First-principles data

r2SCAN with HSE06 band edges gives ZrSi2 on AlAs(001) (remark: this method failed a lab check: a barrier's change between two contacts on one III–V crystal; this method failed a lab check: a barrier's change between two nitrides or other such compounds on Si or Ge) an electron barrier of 1.03 eV and a hole barrier of 0.96 eV.

r2SCAN+U+rVV10 gives MoF4 [P1, #1] a largest spin moment within a sphere of 1.00 μB.

HSE06 + spin-orbit coupling predicts that the junction between InAs0.3125P0.6875 and Zn0.8125Mg0.1875Se0.4375Te0.5625, (110) orientation, at the in-plane lattice constant of InP (remark: this method failed a lab check: barrier for electrons) has an electron barrier from the first layer into the second of 0.731 eV.

r2SCAN predicts that FeNi3 [Pmmm] has a bulk modulus of 209 GPa.

r2SCAN predicts that Li2HgGeO4 [I-42m, #121] has a volume of 11.8 Å³/atom.

r2SCAN gives Ti3Ta2NbC6 [C2/m] a formation energy of -0.88 eV/atom.

r2SCAN gives CsLiCdP2O7 [Pmc2_1, #26] an electron mass (along a) of 0.55 m_e, an electron mass (along b) of 0.59 m_e and an electron mass (along c) of 0.59 m_e.

r2SCAN gives HfZrCN [R3m, #160] an absorption of a small sphere in water (400 to 700 nm) of 27 μm²/μm³ and an absorption of a small sphere in water (700 to 1350 nm) of 10 μm²/μm³.